DFT results

Crystal	Space group	Method	Result
GaGeMg₄Pt₂	P4̄m2	r²SCAN	unit cell volume (8 atoms) 130.7 Å³
BaS₂	Immm	MACE-MPA-0+D3(BJ) (machine-learned potential)	unit cell volume (Z = 2) 183.0 Å³
CaCdOTe	Cmcm	rev-vdW-DF2	unit cell volume 362.9 Å³; number of formula units Z 4
HfS₆Zr	Pm	rev-vdW-DF2	unit cell volume 163.8 Å³; number of formula units Z 1; volume per atom 20.48 Å³
CuInSe₂	R3m	PET-OMAD-S (machine-learned potential)	conventional cell volume (hexagonal axes, 12 atoms) 287.4 Å³
InS₂Tl-II	-	LDA	unit-cell volume (hexagonal axes, Z = 3) 276.5 Å³
Ce₃O₈Sn	C2/m	PBEsol	volume of the unit cell (Z = 2) 303.9 Å³; volume per atom 12.66 Å³
CoCu	P63/mmc	PBEsol	unit cell volume (4 atoms) 43.37 Å³
CrP₂	Cmc2₁	r²SCAN	volume of the conventional unit cell 153.4 Å³; number of atoms in the cell 12
Mo4InC2As	P-6m2	PBEsol	unit cell volume (8 atoms) 110.0 Å³
CdMg₂O₁₂Sn₄Zn	Pm	SevenNet-0 (machine-learned potential)	unit cell volume 235.7 Å³; number of atoms in the cell 20
BeTe₃Zn₂	Imm2	PET-OMAD-S (machine-learned potential)	cell volume V 311.0 Å³; number of formula units Z 2
IS₄V	P1̄	r²SCAN	unit cell volume (12 atoms) 331.8 Å³; volume per atom 27.65 Å³
Ba2GaTaO6	P4/mmm	PBEsol	unit cell volume 131.0 Å³; number of atoms in the cell 10
WIr8	I4/mmm	PBEsol	cell volume V 255.4 Å³; number of formula units Z 2
PtAg5	P4/mmm	r²SCAN	unit cell volume 101.0 Å³; number of atoms in the cell 6
CdO₄Sc₂	Fd3̄m	r²SCAN	unit cell volume (Z = 8) 727.4 Å³
Ag₃TaTe₄	P4̄3m	r2SCAN+rVV10	unit cell volume (8 atoms) 257.1 Å³
Mo2N	R-3m	LDA	unit cell volume (hexagonal axes, 9 atoms) 103.9 Å³
SbNbAs2I2	Imm2	PET-OMAD-S (machine-learned potential)	volume of the conventional unit cell (24 atoms) 720.2 Å³; volume per atom 30.01 Å³
Au₅Cd₈	I4̄3m	r²SCAN	volume of the conventional unit cell 1000 Å³; number of atoms in the cell 52; volume per atom 19.24 Å³
Fe₂HgO₆V	P1̄	r2SCAN+U	cell volume (20 atoms) 325.2 Å³
AsGa₅NP₃	Imm2	r²SCAN	unit cell volume 372.7 Å³; number of atoms in the cell 20
CdHgS₂	P3m1	PBE	volume of the unit cell (4 atoms) 105.9 Å³; volume per atom 26.48 Å³